Computed values

trigonal WZr5Ba24O36 (P-3)
functional: DFT-r2SCAN
mean atomic volume: 18 Å^3/atom

orthorhombic Au3LaSr (Cmcm)
functional: DFT-r2SCAN
mean atomic volume: 27 Å^3/atom